Computed values

rev-vdW-DF2 predicts that MnZnBr4 in P2/m (remark: another spin order may be lower) has a net moment per formula unit of 5.00 μB.
r²SCAN+rVV10 predicts that Ruddlesden–Popper Co2Sr3O5Cl2 has a magnetic moment per formula unit of 0.00 μB.
r²SCAN+rVV10 gives Be4Mg3Te7 in P21 a net moment of 0.00 μB per formula unit.
optB86b-vdW gives KNbB2O6 in R-3 a magnetic moment of 0.00 μB per formula unit.
r²SCAN+rVV10 predicts that BiNa6As in P4/nmm has a total spin moment per formula unit of 0.00 μB.
revTPSS gives Fe2Sr2OS2F2 in I4/mmm (remark: other calculations of this phase find no net moment) a magnetic moment of 7.94 μB/formula unit.
DFT (PBE) predicts that Cu3YCa2Ge3 in P-62m has a magnetic moment of 0.00 μB per formula unit.
DFT (r2SCAN) gives GaMnSr in P4/nmm (remark: another spin order may be lower) a total magnetic moment of 3.85 μB/formula unit.
PBE0 predicts that C14 HfMn2 in P63/mmc (remark: in its own antiferromagnetic order) has a magnetic moment per formula unit of 0.00 μB.
r²SCAN+D3(BJ)-ATM gives VW2NbS8 in Pmm2 (remark: other calculations of this phase find no net moment) a total spin moment of 1.79 μB/formula unit.
DFT (r2SCAN) gives RhMg2Cs2Sb3O12 in P-1 a net moment of 0.00 μB per formula unit.
r²SCAN+rVV10 predicts that Cs2Te in Fm-3m has a net moment per formula unit of 0.00 μB.
r²SCAN+rVV10 predicts that Ga4SnSb2Te in I-4 has a total magnetic moment of 0.00 μB/formula unit.
DFT (r2SCAN) gives Ba5SrIn6 in Immm a magnetic moment of 0.00 μB/formula unit.
r²SCAN+rVV10 gives NbSbSe4 in P-1 a total magnetic moment per formula unit of 0.00 μB.
r²SCAN+rVV10 predicts that Rb3AsSe3 in P213 has a net magnetic moment of 0.00 μB/formula unit.